{"formula": "Ba₂Ir₃O₁₀", "sg": "C2/m", "xc": "r²SCAN", "E_hull [meV atom⁻¹]": 28, "cohesive energy [eV atom⁻¹]": 5.08, "DOS(EF) [per eV per atom]": 0.17, "band-structure Sommerfeld coefficient γ_band [mJ/(mol K²)]": 6.0, "calculated density [g/cc]": 8.59, "DFT+SOC formation energy [eV atom⁻¹]": -1.514}
{"formula": "Fe₄InTi", "sg": "F4̄3m", "xc": "r²SCAN", "E_hull [meV atom⁻¹]": 30, "cohesive energy [eV atom⁻¹]": 4.38, "DOS(EF) [per eV per atom]": 0.68, "band-structure Sommerfeld coefficient γ_band [mJ/(mol K²)]": 9.60, "calculated density [g/cc]": 7.74}
{"formula": "BaCuRhZn", "sg": "R3m", "xc": "r²SCAN", "E_hull [meV atom⁻¹]": 13, "cohesive energy [eV atom⁻¹]": 3.50, "DOS(EF) [per eV per atom]": 0.48, "band-structure Sommerfeld coefficient γ_band [mJ/(mol K²)]": 4.56, "calculated density [g/cc]": 6.79}
{"formula": "AgSeTe₂Y₄", "sg": "P2/m", "xc": "r2SCAN+rVV10", "E_hull [meV atom⁻¹]": 47, "cohesive energy [eV atom⁻¹]": 4.88, "DOS(EF) [per eV per atom]": 0.58, "band-structure Sommerfeld coefficient γ_band [mJ/(mol K²)]": 10.96, "calculated density [g/cc]": 6.13, "DFT+SOC formation energy [eV atom⁻¹]": -1.348}
{"formula": "BaSrZn2", "sg": "P4/mmm", "xc": "r²SCAN", "E_hull [meV atom⁻¹]": 58, "cohesive energy [eV atom⁻¹]": 1.84, "DOS(EF) [per eV per atom]": 0.67, "band-structure Sommerfeld coefficient γ_band [mJ/(mol K²)]": 6.28, "calculated density [g/cc]": 4.67}
{"formula": "copper aluminum ditelluride (CuAlTe2)", "sg": "Pm", "xc": "r2SCAN+rVV10", "Cv(50 K) [J/(mol K)]": 44.4, "Cv(100 K) [J/(mol K)]": 70.0, "Cv(200 K) [J/(mol K)]": 88.8, "Cv(298 K) [J/(mol K)]": 94.4, "Cv(600 K) [J/(mol K)]": 98.4, "Cv(1000 K) [J/(mol K)]": 99.2}
{"formula": "ZrRuSi4C6", "sg": "Pmm2", "xc": "PBEsol+DMFT", "Sommerfeld coefficient γ [mJ/(mol K²)]": 5.06}
{"formula": "Y3Sc4Pd4", "sg": "Immm", "xc": "r²SCAN", "E_hull [meV atom⁻¹]": 79, "cohesive energy [eV atom⁻¹]": 4.71, "DOS(EF) [per eV per atom]": 0.96, "band-structure Sommerfeld coefficient γ_band [mJ/(mol K²)]": 24.9, "calculated density [g/cc]": 5.90}
{"formula": "Ir3Co4", "sg": "R3m", "xc": "PBEsol+DMFT", "Sommerfeld coefficient γ [mJ/(mol K²)]": 72.52}
{"formula": "BaCo3(P2O7)2", "sg": "P21/c", "xc": "r2SCAN+U", "Cv(50 K) [J/(mol K)]": 57, "Cv(100 K) [J/(mol K)]": 154, "Cv(200 K) [J/(mol K)]": 286, "Cv(298 K) [J/(mol K)]": 365, "Cv(600 K) [J/(mol K)]": 475, "Cv(1000 K) [J/(mol K)]": 519}
{"formula": "Au₄In₃Sn₃", "sg": "Cm", "xc": "r²SCAN", "E_hull [meV atom⁻¹]": 10, "cohesive energy [eV atom⁻¹]": 3.27, "DOS(EF) [per eV per atom]": 0.32, "band-structure Sommerfeld coefficient γ_band [mJ/(mol K²)]": 7.5, "calculated density [g/cc]": 10.46, "DFT+SOC formation energy [eV atom⁻¹]": -0.212}
{"formula": "CsCl-type CoHf", "xc": "r²SCAN", "Cv(50 K) [J/(mol K)]": 14.6, "Cv(100 K) [J/(mol K)]": 34.0, "Cv(200 K) [J/(mol K)]": 45.0, "Cv(298 K) [J/(mol K)]": 47.6, "Cv(600 K) [J/(mol K)]": 49.4, "Cv(1000 K) [J/(mol K)]": 49.6}
{"formula": "HfNb₆Se₁₆Ti₂W", "sg": "P6̄m2", "case": "double counting: fixed, bands: pbesol, kelvin: 600", "xc": "PBEsol+DMFT at 600 K with a fixed double counting", "minimum of the magnetic-ion character at the VBM and at the CBM (DMFT, 0 if gapless or if the gap is set by a wide band) [%]": 0.00, "electronic heat capacity coefficient by DMFT [mJ/(mol K²)]": 39}
{"formula": "AgCaSi₃Sr", "sg": "Fmmm", "xc": "r²SCAN", "E_hull [meV atom⁻¹]": 8, "cohesive energy [eV atom⁻¹]": 3.97, "DOS(EF) [per eV per atom]": 0.12, "band-structure Sommerfeld coefficient γ_band [mJ/(mol K²)]": 1.62, "calculated density [g/cc]": 3.89}
{"formula": "MnGa2F6", "sg": "C2/c", "xc": "r2SCAN+U", "Cv(50 K) [J/(mol K)]": 53.1, "Cv(100 K) [J/(mol K)]": 108.0, "Cv(200 K) [J/(mol K)]": 165.6, "Cv(298 K) [J/(mol K)]": 190.8, "Cv(600 K) [J/(mol K)]": 214.2, "Cv(1000 K) [J/(mol K)]": 220.5}
{"formula": "Ti6In2O", "sg": "P-3m1", "case": "(10-10) surface, 10.2 Å film", "xc": "PBEsol+DMFT", "Sommerfeld coefficient γ [mJ/(mol K²)]": 42.273}
{"formula": "cesium antimony iodide (Cs3Sb2I9)", "sg": "P6₃/mmc", "xc": "r2SCAN+rVV10", "Cv(50 K) [J/(mol K)]": 262, "Cv(100 K) [J/(mol K)]": 319, "Cv(200 K) [J/(mol K)]": 340, "Cv(298 K) [J/(mol K)]": 346, "Cv(600 K) [J/(mol K)]": 349, "Cv(1000 K) [J/(mol K)]": 349}
{"formula": "B2 RhSc", "sg": "Pm3̄m", "xc": "PET-OMAD-S (machine-learned potential)", "average linear thermal expansion coefficient at 300 K [ppm/K]": 10.13, "Grüneisen parameter at 300 K": 1.763, "Cp(300 K) [J/(mol K)]": 47.50, "entropy S at T = 298.15 K [J/(mol K)]": 62.90}
{"formula": "Ba2PdAg3Ga4", "sg": "P-4m2", "xc": "PBEsol+DMFT", "Sommerfeld coefficient γ [mJ/(mol K²)]": 12.94}
{"formula": "GaPd₄TiZn₂", "sg": "P4/mmm", "xc": "r²SCAN", "E_hull [meV atom⁻¹]": 49, "cohesive energy [eV atom⁻¹]": 3.95, "DOS(EF) [per eV per atom]": 0.46, "band-structure Sommerfeld coefficient γ_band [mJ/(mol K²)]": 8.72, "calculated density [g/cc]": 9.68}
{"formula": "IrNi₄Pt₄", "sg": "I4/mmm", "xc": "r²SCAN", "E_hull [meV atom⁻¹]": 60, "cohesive energy [eV atom⁻¹]": 5.44, "DOS(EF) [per eV per atom]": 0.90, "band-structure Sommerfeld coefficient γ_band [mJ/(mol K²)]": 19.08, "calculated density [g/cc]": 16.69, "DFT+SOC formation energy [eV atom⁻¹]": -0.055}
{"formula": "CoRuSnTi", "sg": "F4̄3m", "xc": "r²SCAN", "E_hull [meV atom⁻¹]": 67, "cohesive energy [eV atom⁻¹]": 5.19, "DOS(EF) [per eV per atom]": 0.37, "band-structure Sommerfeld coefficient γ_band [mJ/(mol K²)]": 3.48, "calculated density [g/cc]": 9.16, "DFT+SOC formation energy [eV atom⁻¹]": -0.441}
{"formula": "C₃Ta₂V", "sg": "P3̄m1", "xc": "PBEsol+DMFT", "Sommerfeld coefficient γ [mJ/(mol K²)]": 6.834}
{"formula": "Se₈Sn₂TaV", "sg": "P2/m", "xc": "PBEsol+DMFT", "Sommerfeld coefficient γ [mJ/(mol K²)]": 25.30}